First-principles data

Within DFT-HSE06, Ti3HfCN2 (P1) (remark: doubtful: it includes the strain energy of another functional's geometry) is found to have a formation energy referenced to the P1 phases of Hf4CN2 and Ti4CN2 of 27.54 meV atom⁻¹.